{"compound": "amorphous Si0.53Al0.47O1.11N0.43", "method": "r2SCAN+rVV10", "remark": "a learned potential made the glass", "mass density [g/cc]": 2.855, "elastic modulus (E) [GPa]": 147.896, "average cation coordination number": 4.138, "mean bond distance [Å]": 1.748, "energy of formation ΔEf [eV per atom]": -2.471}
{"compound": "Ti4Au4C3", "space_group": "P-6m2", "method": "DFT (r2SCAN)", "ρ [g/cc]": 11.24, "decomposition energy (negative if stable) [meV atom⁻¹]": 20, "cohesive energy per atom [eV per atom]": 5.68, "electronic DOS g(EF) [per eV per atom]": 0.35}
{"compound": "O7V2Zn2", "space_group": "P2_1/c, No. 14", "method": "DFT (r2SCAN)", "ρ [g/cc]": 4.44, "decomposition energy (negative if stable) [meV atom⁻¹]": 14, "cohesive energy per atom [eV per atom]": 5.16}
{"compound": "amorphous (TiO2)0.45(BaO)0.367(Nb2O5)0.183", "method": "r2SCAN+rVV10", "remark": "a learned potential made the glass", "mass density [g/cc]": 4.59}